We ran r2SCAN meta-GGA on NTaTi (space group #156) (remark: metallic, and in good metals electrons carry most of the heat) and found that its electronic thermal conductivity by Wiedemann Franz at 300 K is 38 W/(m K), its bulk over shear modulus is 1.87, its longitudinal sound speed is 6.37 km/s, its transverse sound speed is 3.56 km/s, its mean sound speed is 3.96 km/s, its Debye temperature is 505 K and its minimum lattice thermal conductivity is 1.4 W/(m K).
When AgAl₃Co₂ (space group #123) is calculated with r2SCAN meta-GGA (remark: metallic, and in good metals electrons carry most of the heat), the electronic thermal conductivity by Wiedemann Franz at 300 K is 54 W/(m K), the bulk over shear modulus is 1.74, the longitudinal sound speed is 6.21 km/s, the transverse sound speed is 3.54 km/s, the mean sound speed is 3.94 km/s, the Debye temperature is 498 K and the minimum lattice thermal conductivity is 1.3 W/(m K).